Calculated properties

When Ti4S in P2/c is calculated with DFT (r2SCAN), the compression modulus is 118 GPa.
When orthorhombic Nb5Rh6Ga in Immm is calculated with DFT (r2SCAN), the mean imaginary part of the interband dielectric function from 800 to 2500 nm is 58.
When rhombohedral HgMg4STe4 in R3m is calculated with DFT (r2SCAN), the E_form is -0.96 eV per atom.
When hexagonal Nd2RuAl3 in P63/mmc is calculated with r2SCAN+rVV10, the E_form is -0.59 eV per atom.
When Bi on Lu's site in LuBiO3 in C2/c (site 4c at 0.25 0.25 0) is calculated with r2SCAN with HSE06 band edges (remark: further charges may be stable), the full width at half maximum of the emission band at room temperature for electron capture at charge +2 is 0.71 eV.
We ran DFT (r2SCAN) on LaWFe11 in Imm2 and found that its average La Bader charge is 1.37 e, its average W Bader charge is 0.15 e and its average Fe Bader charge is -0.14 e.
When tetragonal Ag2Rh5 in I4/mmm (+3% uniaxial deformation along [001], cell otherwise fixed) is calculated with r2SCAN+D3(BJ)-ATM, the D(E) averaged from about 0.2 eV below to about 0.2 eV above E_F is 1.134 states/eV per atom, the strain energy is 10.39 meV/atom and the uniaxial stress (tension positive) is 7.249 GPa.
We ran r2SCAN+rVV10 on monoclinic C4H14CdCl2N2O5S in P21 and found that its elastic stiffness C11 is 39.3 GPa, its elastic stiffness C12 is 16.6 GPa, its elastic stiffness C13 is 22.6 GPa, its elastic stiffness C22 is 46.6 GPa, its elastic stiffness C23 is 18.1 GPa and its elastic stiffness C33 is 47.2 GPa.
We ran r2SCAN+rVV10 on aluminum nitride (10-10) [P63mc] on a Mg4Ta2O9(0001) [P-3c1] substrate and found that its interface separation energy is 2.02 J/m^2, its smallest cross-interface atomic separation is 1.88 angstrom and its potential step due to the interface dipole is 2.41 eV.
We ran r2SCAN+rVV10 on CaGaBi2 in P4/nmm and found that its width of the photon-energy range with hyperbolic dispersion is 0.29 eV and its mean imaginary part of the interband dielectric function from 800 to 2500 nm is 21.
When orthorhombic TlFeBr4 in Pnna is calculated with r2SCAN+U+rVV10, the mean local plus induced spin moment per Fe atom is 5 μB.
We ran hybrid DFT (HSE06) on a (100) slab of tetragonal BaMnSbF in P4/nmm (top layer BaMnSbF, then BaMnSbF, from the bulk band edges) and found that its E_vac − E_CBM is 2.29 eV.